HfWO₄ (P2₁)
functional: DFT (PBEsol)
cell volume (12 atoms): 129.1 Å³
volume per atom: 10.76 Å³

La₃NiAl₃Ge₂ (P6̄2m)
functional: DFT (PBEsol)
cell volume (9 atoms): 193.4 Å³
volume per atom: 21.49 Å³